Calculated properties

Al4 Co1 Eu2 Ge2 (I4/mmm, no. 139)
functional: r2SCAN
first-neighbor distance r(Co–Al): 2.45 angstrom
first-neighbor distance r(Al–Ge): 2.74 angstrom
first-neighbor distance r(Eu–Ge): 3.02 angstrom

SrRuOsO6 (P312)
functional: r2SCAN
m<sub>e</sub>* in the ab plane: 13 m0
electron mass parallel to the c-axis: 2.4 m0

Bi2 N1 O1 Sr6 (Fm-3m, no. 225)
functional: r2SCAN+rVV10
remark: metallic, and in good metals electrons carry most of the heat
K/G: 1.43
longitudinal sound velocity: 3.92 km s⁻¹
v<sub>t</sub>: 2.35 km s⁻¹
average sound velocity: 2.60 km s⁻¹
θ<sub>Debye</sub>: 257 K
minimum phonon thermal conductivity: 0.53 W/mK

Ta3Sc2Zn (P4/mmm)
functional: PBEsol
minimum optical phonon frequency ω<sub>min</sub> at the Γ point (imaginary modes negative): 51.05 cm⁻¹

Ga1 Li5 S4 (P2<sub>1</sub>/m, no. 11), electrons
functional: r2SCAN + SOC
Seebeck coefficient α for a doping density of 1e+18/cm³ at 900 K: -599 μV/K
Seebeck coefficient α for a doping density of 1e+19/cm³ at 900 K: -402 μV/K
Seebeck coefficient α for a doping density of 1e+20/cm³ at 900 K: -219 μV/K
Seebeck coefficient α for a doping density of 1e+21/cm³ at 900 K: -92 μV/K

Co3 Ga1 Y2 (P6<sub>3</sub>/mmc, no. 194)
functional: r2SCAN
C11: 194 GPa
C12: 75.5 GPa
C13: 58.4 GPa
C33: 150 GPa
C44: 31.1 GPa

MgCo4O8 (C2/m)
functional: HSE06
computed E<sub>g</sub>: 2.36 eV

InAsO<sub>4</sub>·H<sub>2</sub>O (P-1, no. 2)
functional: r2SCAN
K/G: 1.40
longitudinal sound velocity: 4.70 km s⁻¹
v<sub>t</sub>: 2.85 km s⁻¹
average sound velocity: 3.15 km s⁻¹
θ<sub>Debye</sub>: 421 K
minimum phonon thermal conductivity: 1.2 W/mK

chalcopyrite BeGeAs<sub>2</sub>(110) slab
functional: r2SCAN+rVV10
surface IP: 5.26 eV

H6 Li1 Mn1 Na2 (Fm-3m, no. 225)
functional: r2SCAN + SOC
manganese orbital moment m<sub>orb</sub> for S ∥ c: 0.003 μ_B
m<sub>orb</sub>(Mn) for M ∥ a: 0.016 μ_B

F6 Mn2 Sn1 (C2/m, no. 12)
functional: r2SCAN + SOC
magnetocrystalline anisotropy coefficient: 0.057 MJ/m³
anisotropy energy E<sub>ani</sub>: 0.025 meV per magnetic atom

HfZrTi2Se2Te6 (Pm), 2 + 2 superlattice
functional: r2SCAN+D3(BJ)
crystallographic density D<sub>x</sub>: 6.434 g cm⁻³
mean nearest-neighbour (NN) spacing: 2.695 angstrom
lattice parameter a: 6.611 angstrom
lattice parameter b: 3.818 angstrom
unit-cell edge length c: 26.36 angstrom
β angle of the conventional unit cell: 90.06 deg